{"formula": "YZr₂Sn", "sg": "Cmcm, No. 63", "xc": "DFT (r2SCAN)", "redness minus yellowness (a* − b*)": -7.7}